Computed values

- NaCl-type ScS: PET-MAD-S 1.6 (machine-learned potential) conventional cell volume 141.6 Å³, number of formula units Z 4
- YAlN2 (space group P3m1): GGA-PBE unit cell volume 57.81 Å³, number of formula units Z 1
- PdPt (space group Cmmm): r²SCAN cell volume 183.4 Å³, number of atoms in the cell 12
- NaAuCO3 (space group C2/c): r²SCAN unit cell volume 325.7 Å³, number of formula units Z 4
- Sc8Co2Ru (space group C2/m): r²SCAN+rVV10 volume of the unit cell 422.6 Å³, number of formula units Z 2
- Y4Fe3Al16 (space group P4/mmm): r²SCAN unit cell volume (Z = 1) 408.2 Å³, volume per atom 17.75 Å³
- MoPb2 (space group P6222): GGA-PBE unit-cell volume (Z = 3) 204.2 Å³
- Bi2Ge2S5 (space group P21/m): r²SCAN+rVV10 volume of the unit cell (36 atoms) 820.8 Å³
- TiCuSiP (space group P4/nmm): DFT-LDA unit cell volume (Z = 2) 104.1 Å³
- Ba2Sr2AsSbCl2 (space group P2/m): HSE conventional cell volume (Z = 1) 292.9 Å³
- SmGaSb2 (space group C2221): r²SCAN cell volume V (16 atoms) 419.4 Å³
- Bi2GaAsTe6 (space group P3m1): r²SCAN+rVV10 cell volume V 326.1 Å³, number of formula units Z 1, volume per atom 32.61 Å³
- SmRuSi (space group P4/nmm): MACE-MPA-0 (machine-learned potential) unit-cell volume 121.0 Å³, number of atoms in the cell 6, volume per atom 20.17 Å³
- CoRuAl (space group F-43m): GGA-PBEsol cell volume 180.6 Å³, number of atoms in the cell 12
- ordered Hf0.5Ti0.5O2 (space group I-4m2): SevenNet-0 (machine-learned potential) cell volume (12 atoms) 156.1 Å³
- MoSO4 (space group Cmmm): GGA-PBEsol cell volume V (12 atoms) 126.2 Å³
- LiSn (space group Pmma): r²SCAN+rVV10 cell volume 81.00 Å³, number of atoms in the cell 4
- Y4BiS3 (space group I4/mmm): r²SCAN+SOC unit cell volume (Z = 2) 382.5 Å³, volume per atom 23.91 Å³
- Y5ScTa2O14 (space group C2/m): SevenNet-l3i5 (machine-learned potential) conventional cell volume (Z = 2) 582.2 Å³, volume per atom 13.23 Å³
- Li4Ca2MgSi2N6 (space group C2/m): r²SCANh unit cell volume (30 atoms) 318.6 Å³
- AuVCGe (space group R3m): PET-OMat-S (machine-learned potential) cell volume V (hexagonal axes, 12 atoms) 205.3 Å³
- In2AlNP2 (space group P3m1): GGA-PBEsol unit cell volume (6 atoms) 120.3 Å³
- Pd2Pt3Cu2 (space group C2/m): r²SCAN unit-cell volume 198.5 Å³, number of atoms in the cell 14
- K2NaInF6 (space group Fm-3m): GGA-PBEsol volume of the unit cell 631.3 Å³, number of formula units Z 4